DFT results

When GdSn3 [P4/mmm, no. 123] (-0.5% uniaxial deformation along [110]) is calculated with MS0, the magnetization M is 0.0 Bohr magnetons per atom.
We ran r2SCAN+U on Mg5FeO6 [C2/m] and found that its magnetization M is 0.0 Bohr magnetons per atom.
When Sr2LaWO6 [P-1, no. 2] is calculated with r2SCAN+U, the magnetization M is 0.0 Bohr magnetons per atom.
We ran DFT (r2SCAN) on Fe2Rh4ZnGa [P4/mmm, no. 123] and found that its magnetization M is 1.1 Bohr magnetons per atom.
We ran DFT (r2SCAN) on U4Co3Ni [Pmm2, no. 25] (remark: the magnetic order is undecided) and found that its magnetization M is 0.0 Bohr magnetons per atom.
When YMg2Co9 [R-3m, no. 166] is calculated with DFT (r2SCAN), the magnetization M is 1.2 Bohr magnetons per atom.
When Mn3NiS6 [R-3, no. 148] is calculated with hybrid DFT (HSE06) (remark: doubtful), the magnetization M is 0.9 Bohr magnetons per atom.
We ran DFT (r2SCAN) on K2ZnNp3O12 [C2/m] and found that its magnetization M is 0.1 Bohr magnetons per atom.
When Ag2MnSiSe4 [I-4, no. 82] is calculated with r2SCANh, the magnetization M is 0.0 Bohr magnetons per atom.
When ScAlMo2Sb2O12 [Cmmm] is calculated with r2SCAN+rVV10, the magnetization M is 0.0 Bohr magnetons per atom.
We ran hybrid DFT (HSE06) on Ca2RhO4 [I4/mmm, no. 139] and found that its magnetization M is 0.1 Bohr magnetons per atom.
We ran DFT (r2SCAN) on BiCuBr4 [I41/a, no. 88] and found that its magnetization M is 0.0 Bohr magnetons per atom.
We ran r2SCAN+U+rVV10 on KTiBr3 [P1, no. 1] and found that its magnetization M is 0.0 Bohr magnetons per atom.
When GdY2Mg3Ru2Pt [Amm2, no. 38] is calculated with DFT (r2SCAN), the magnetization M is 0.0 Bohr magnetons per atom.
We ran r2SCAN+U on U3O8 [Cmmm] and found that its magnetization M is 0.0 Bohr magnetons per atom.
When TiCu3Zn4 [P4/mmm, no. 123] is calculated with DFT (r2SCAN), the magnetization M is 0.0 Bohr magnetons per atom.